When EuS (Fm-3m) is measured, the zone-centre TO phonon is 178.4 cm⁻¹ (cubic, IR measurement). We ran RPBE on rock-salt EuS [Fm-3m] and found that its TO phonon at Γ is 175 cm⁻¹.